Mn₂LiTe₄ (space group Fd3̄m) by SevenNet-0 (machine-learned potential) -> conventional cell volume 1545 Å³, number of formula units Z 8, volume per atom 27.59 Å³
beta-Si₃N₄ by PET-OMat-S+D3(BJ) (machine-learned potential) -> conventional cell volume (Z = 2) 146.1 Å³
AgTi (space group P4/nmm) by LDA -> conventional cell volume (Z = 2) 64.07 Å³
ThPb₂S₄ (space group I4̄2d) by r²SCAN -> conventional cell volume (Z = 4) 676.2 Å³
anticotunnite Li₂O by SevenNet-l3i5+D3(BJ) (machine-learned potential) -> conventional cell volume 86.57 Å³, number of formula units Z 4
1T-NbS₂ by rev-vdW-DF2 -> conventional cell volume (3 atoms) 57.71 Å³
TaCuO₃ (space group Cmcm) by HSE06 -> conventional cell volume (40 atoms) 444.0 Å³
La₈Cs₃Ge₇Se₉ (space group Cm) by r²SCAN -> conventional cell volume (Z = 2) 1756 Å³